First-principles data

BaSm$_{2}$Sc$_{2}$O$_{7}$ (P4$_{2}$/mnm) by r²SCAN -> nearest neighbours (Sc–O) 2.06 Å, nearest neighbours (Sm–O) 2.24 Å, nearest neighbours (Ba–O) 2.73 Å
Y$_{8}$Ge$_{3}$Te$_{3}$Se (R$\bar{3}$m) by r²SCAN+rVV10 -> nearest neighbours (Y–Ge) 2.85 Å, nearest neighbours (Y–Se) 2.96 Å, nearest neighbours (Y–Te) 3.10 Å
ordered ZnSn$_{0.5}$Si$_{0.5}$N$_{2}$ (I$\bar{4}$) by r²SCAN -> nearest neighbours (Si–N) 1.76 Å, nearest neighbours (Zn–N) 2.03 Å, nearest neighbours (Sn–N) 2.05 Å
TiZn (P4/mmm) by r²SCAN -> nearest neighbours (Ti–Zn) 2.78 Å
Ba$_{2}$AgTe$_{4}$ (P$\bar{4}$m2) by r²SCAN+rVV10 -> nearest neighbours (Ag–Te) 2.81 Å, nearest neighbours (Te–Te) 3.26 Å, nearest neighbours (Ba–Te) 3.45 Å
Pd2AlSn (P4/mmm) by r²SCAN -> nearest neighbours (Pd–Al) 2.63 Å, nearest neighbours (Pd–Sn) 2.94 Å
Rb$_{2}$TlMnCl$_{6}$ (P$\bar{1}$) by r²SCAN+U+rVV10 -> nearest neighbours (Mn–Cl) 2.42 Å, nearest neighbours (Tl–Cl) 2.71 Å, nearest neighbours (Rb–Cl) 3.27 Å
Mg2Pt4Al3 (Cmce) by r²SCAN -> nearest neighbours (Pt–Al) 2.45 Å, nearest neighbours (Mg–Pt) 2.86 Å